Computed values

Crystal	Space group	Case	Functional	Remark	Result
orthorhombic SrZrO$_3$ (010) covered by monoclinic Li$_3$TaO$_4$ (001)	-	-	r²SCAN+rVV10	-	work of separation W$_{sep}$ 2.21 J m-2; minimum atom–atom distance between film and substrate 2.00 angstrom; interface dipole 0.578 eV
La4CoBi	C2/m	-	r²SCAN	-	spectral extent of optical hyperbolicity 0.00 eV; average interband ε₂ between 800 and 2500 nm 39
K3NaMg2Cl8	P-3m1	-	r²SCAN+rVV10 shifted to the HSE06 gap	-	direct absorption onset at α = 1 μm⁻¹ 6.40 eV; calculated absorption threshold measured from the band-gap energy 0.11 eV; direct absorption onset at α = 10 μm⁻¹ 7.24 eV; 589 nm absorption coefficient due to k-conserving transitions 0.00 per μm; ideal PCE at 0.5 μm absorber thickness (direct transitions only) 0.0 %
parascandolaite (potassium magnesium trifluoride)	-	O substitutional on F	r²SCAN with HSE06 band edges	-	no-phonon line energy for hole trapping by the defect in charge state -1 4.98 eV; structural relaxation energy after a defect of charge -1 captures a hole 1.64 eV; ⟨ħω⟩ (h⁺ capture, initial q = -1) 53 meV; lower limit of the Huang-Rhys parameter for hole capture at q = -1 31.2; emission maximum assuming radiative hole capture by a center of charge -1 3.34 eV
GaTlCdSe$_2$Te$_2$	C2, No. 5	-	OFR2	-	mean atomic volume 31 A^3/atom
thoreaulite (Ta$_2$SnO$_6$)	-	Ta-on-Sn antisite	DD-RSH-CAM	further charges may be stable	(3+/2+) defect level above the top of the valence band 1.35 eV; (3+/2+) defect level below the bottom of the conduction band 2.14 eV; (2+/+) defect level above the top of the valence band 2.37 eV; (2+/+) defect level below the bottom of the conduction band 1.12 eV
NiPS	P2$_1$3, No. 198	-	r²SCAN	-	average on-site force constant of Ni 159 N/m; average on-site force constant of P 179 N/m; average on-site force constant of S 166 N/m
Ra2BaNiO4	P4/nmm	-	r²SCAN+U	without LO-TO splitting	top zone-centre optical mode 518 cm⁻¹
YRhB4	Pbam	(041) surface, ending in 2 B over B	r²SCAN	-	WF 4.0 eV
MnRaF$_4$	Cmc2$_1$, No. 36	-	r²SCAN+U	-	E$_{hull}$ 0.0 meV atom⁻¹; volumetric mass density 5.96 g cm⁻³; formation energy with SOC -3.536 eV/atom
cubic zinc telluride	-	-	r²SCAN	signs depend on the cell's orientation	second-order NLO tensor element d$_{14}$ 53.3 pm/V
ZnAuCa$_2$	P2$_1$/m, No. 11	-	r²SCAN	-	ħω_p 4.52 eV; rms band velocity at the Fermi level 5.53 ×10⁵ m/s; figure of merit ρ$_{0λ}$ 14.5 ×10⁻¹⁶ Ω m²; smallest principal plasma frequency 3.47 eV; largest principal value of ω$_p$ 5.61 eV; ρλ product along the best axis 9.96 ×10⁻¹⁶ Ω m²
Hg$_x$Zn$_{1-x}$Se (x = 0.486)	F$\bar{4}$3m, No. 216	chemically disordered alloy	r²SCAN+rVV10	-	ΔH$_{mix}$ 12.5 meV atom⁻¹; enthalpic interaction parameter 0.100 eV per shared site; volumetric mass density 6.88 g cm⁻³; (V − V$_{Vegard}$)/V$_{Vegard}$ -0.5 %
CdSnGeAsP	P1	-	r²SCAN	-	G-modulus 30.7 GPa; E 78.4 GPa; Poisson's ratio 0.28; volumetric mass density 5.63 g cm⁻³; hydrostatic bulk modulus 58.0 GPa; elastic anisotropy index Aᵁ 0.34
orthorhombic lanthanum indate	Pnma, No. 62	native La interstitial	HSE	further charges may be stable	(2+/+) defect level above the top of the valence band 3.04 eV; (2+/+) defect level below the bottom of the conduction band 1.26 eV
MgPd4PtSb	P4/mmm	-	r²SCAN	-	color coordinate L* 82; CIELAB a* 1; CIELAB b* 2; C*$_{ab}$ 2
Ba3In(BO3)3	R-3	-	r²SCAN	-	mass-specific isochoric heat capacity at 298 K 0.393 J/g·K
rhombohedral lithium iron(III) phosphate	-	-	r²SCAN+U and HSE06	-	frequency of the highest polar LO mode 1277 cm⁻¹
Mo$_2$LaSi$_2$C	P4/mmm, No. 123	-	v2-sregTM	-	DOS within ~0.4 eV of E$_F$ 0.499 states/eV per atom
Pd$_3$Rh$_3$V$_2$	Pmmm, No. 47	-	r²SCAN	-	Curie temperature 274 K; magnetic transition temperature (MFA) 332 K; paramagnetic Curie–Weiss temperature 332 K; spin wave (SW) bandwidth W$_{SW}$ 275 meV
BeS$_{1-x}$Se$_x$ (x = 0.108)	F$\bar{4}$3m, No. 216	chemically disordered alloy	r²SCAN	-	ΔH$_{mix}$ 5.4 meV atom⁻¹; enthalpic interaction parameter 0.111 eV per shared site; volumetric mass density 2.60 g cm⁻³; (V − V$_{Vegard}$)/V$_{Vegard}$ 0.0 %
Cu4Zr7S16	R3m	interstitial H, in the growth that favours it most	r²SCAN with HSE06 band edges	-	energy of defect formation with the Fermi level at the gap centre 0.47 eV
AlNi$_2$Sc$_2$	Immm, No. 71	-	r²SCAN	-	nearest-neighbour spacing d(Ni–Ni) 2.38 angstrom; Ni–Al nearest-neighbor distance 2.47 angstrom; Sc–Ni nearest-neighbor distance 2.64 angstrom
Pu$_4$Al$_4$O$_{11}$	Pm, No. 6	-	r²SCAN+U	-	E$_{hull}$ 46 meV atom⁻¹; volumetric mass density 9.93 g cm⁻³
In$_8$CoLa$_2$	P4/mmm, No. 123	-	r²SCAN	metallic, and in good metals electrons carry most of the heat	ratio of bulk modulus to shear modulus 1.69; longitudinal elastic wave velocity (v$_l$) 3.72 km s⁻¹; transverse elastic wave velocity v$_t$ 2.14 km s⁻¹; average sound velocity 2.38 km s⁻¹; Debye temp. 242 K; minimum phonon thermal conductivity 0.52 W/(m·K)
Hg$_x$Cd$_{1-x}$Te (x = 0.886)	F$\bar{4}$3m, No. 216	chemically disordered alloy	r²SCAN+rVV10	-	heat of formation -0.2 eV/atom
tetragonal AgAlS$_2$ (101) covered by cubic CaS (100)	-	-	r²SCAN+rVV10	-	work of separation W$_{sep}$ 0.54 J m-2; minimum atom–atom distance between film and substrate 2.48 angstrom; interface dipole -1.20 eV
Rh$_3$Zn$_2$MgO$_8$	R$\bar{3}$m, No. 166	-	r²SCAN	-	electric field gradient V$_{zz}$ at Mg 0.12 ×10²¹ V/m²; Mg quadrupolar asymmetry parameter η$_Q$ 0.00; Mg quadrupolar coupling constant C$_Q$ (absolute value) 0.584 MHz; highest pure quadrupole resonance frequency of magnesium 0.175 MHz; electric field gradient V$_{zz}$ at Zn 2.02 ×10²¹ V/m²; Zn quadrupolar asymmetry parameter η$_Q$ 0.00
Ag2PdSnF8	P-1	-	r²SCAN	-	C$_{24}$ -0.9 GPa; C$_{25}$ 0.8 GPa; C$_{26}$ -8.1 GPa; C$_{34}$ 0.4 GPa; C$_{35}$ -1.5 GPa; C$_{36}$ -6.9 GPa
2D heterostructure MoSe$_2$/Cu$_2$WS$_4$	-	-	r²SCAN+rVV10 with HSE06 band edges	-	CBO (MoSe$_2$ − Cu$_2$WS$_4$) 0.0202 eV
In0.1875Al0.8125N/In0.0625Al0.5Ga0.4375N on GaN(0001)	-	-	HSE06 + SOC	-	calculated E$_g$(In$_{0.0625}$Al$_{0.5}$Ga$_{0.4375}$N) 3.799 eV
ZrHg$_3$S$_2$Cl$_6$	P2$_1$/c, No. 14	-	r²SCAN+rVV10	-	rms vibrational amplitude of Hg in the a direction at 298 K 0.190 angstrom; RMS atomic displacement (Hg, b axis, 298 K) 0.135 angstrom; r.m.s. amplitude of thermal vibration of Hg along the c-axis at T = 298 K 0.139 angstrom; rms vibrational amplitude of Zr in the a direction at 298 K 0.109 angstrom; RMS atomic displacement (Zr, b axis, 298 K) 0.129 angstrom; r.m.s. amplitude of thermal vibration of Zr along the c-axis at T = 298 K 0.120 angstrom